| crystal | symmetry | method | remark | result |
|---|---|---|---|---|
| GeSi8C | R3m | r²SCAN | - | unit cell volume (hexagonal axes) 552.9 Å³; number of atoms in the cell 30 |
| Tl3MnFeS4 | P1 | r²SCAN | - | unit cell volume 241.7 Å³; number of formula units Z 1 |
| Zn4Te3Se | Amm2 | PET-OMAD-S (machine-learned potential) | - | unit cell volume 447.7 Å³; number of atoms in the cell 16 |
| PbZrO3 | P4mm | CHGNet 0.3.0 (machine-learned potential) | - | unit cell volume 76.60 Å³; number of formula units Z 1 |
| Y2GeO5 | C2/c | HSE | - | volume of the conventional unit cell (64 atoms) 910.1 Å³ |
| Ag3NbTe2S2 | Cmm2 | LDA | - | cell volume (Z = 2) 429.1 Å³ |
| Zr3MoRu2Si3 | Amm2 | GGA-PBEsol | - | volume of the conventional unit cell 284.2 Å³; number of atoms in the cell 18; volume per atom 15.79 Å³ |
| NaVO3 | R3c | r²SCAN | - | unit cell volume (hexagonal axes, Z = 6) 321.0 Å³; volume per atom 10.70 Å³ |
| Ca3MgSi2O8 | C2/c | HSE | - | volume of the unit cell 659.7 Å³; number of formula units Z 4 |
| Ga2AlB2N5 | Imm2 | MACE-MPA-0+D3(BJ) (machine-learned potential) | - | unit cell volume (Z = 2) 173.8 Å³; volume per atom 8.689 Å³ |
| Mg3ZnO4 | Pm-3m | PBE+U | - | unit cell volume (8 atoms) 78.17 Å³ |
| HfTi2O6 | Pbcn | r2SCAN+rVV10 | - | conventional cell volume (36 atoms) 373.3 Å³ |
| Sr23Ni24TiO72 | P1 | r2SCAN+U | - | unit cell volume (Z = 1) 1452 Å³ |
| V6InSb | Pm-3 | PET-OMat-S (machine-learned potential) | - | volume of the conventional unit cell (8 atoms) 121.8 Å³; volume per atom 15.22 Å³ |
| MgMnN2 | I-42d | r²SCAN | - | cell volume V (Z = 4) 184.6 Å³ |
| Cr3As2O8 | P-1 | HSE | not the ground state | conventional cell volume 171.7 Å³; number of atoms in the cell 13 |